- Pb2GeCl6 (P21/c): r2SCAN+rVV10 cell volume 927.7 Å³, number of formula units Z 4
- POFCl2 (P21/c): MACE-MPA-0+D3(BJ) (machine-learned potential) unit cell volume (20 atoms) 445.5 Å³